Computed values

| Crystal | Symmetry | System | Theory | Remark | Result |
|---|---|---|---|---|---|
| Ag3ICl2Br6 | C2/m | - | r²SCAN+D3(BJ) | - | hole effective mass (harmonic mean over directions) 1.104 m₀ |
| polar orthorhombic HfO<sub>2</sub> | Pca2<sub>1</sub> | vacancy–magnesium complex (V<sub>O</sub>–Mg<sub>Hf</sub>) | HSE06 hybrid DFT | the host may rearrange around Mg_Hf–v_O(+2) | trap level E<sub>t</sub> − E<sub>v</sub> (0/2+) 1.14 eV; trap depth E<sub>c</sub> − E<sub>t</sub> (0/2+) 4.95 eV |
| Rb2TlRuCl6 | I4/m | - | r²SCAN+rVV10 shifted to the HSE06 gap | - | refractive index for 589 nm light polarised normal to the c axis 2.05; refractive index n in the crystallographic c direction at λ = 589 nm 2.03 |
| Pnma MoO3(100) on Fm-3m ZrO2(110) | - | - | r²SCAN+rVV10 with HSE06 band edges | - | valence band offset E<sub>v</sub>(MoO<sub>3</sub>) − E<sub>v</sub>(ZrO<sub>2</sub>) -1.93 eV; conduction band offset E<sub>c</sub>(MoO<sub>3</sub>) − E<sub>c</sub>(ZrO<sub>2</sub>) -3.72 eV |